According to r2SCAN+rVV10, BiSnAsTe (space group R-3m) has a density of 7.64 g/cm³, an energy above competing phases of 24 meV/atom, a cohesive energy of 3.03 eV/atom and a states at Fermi level of 0.03 per eV per atom.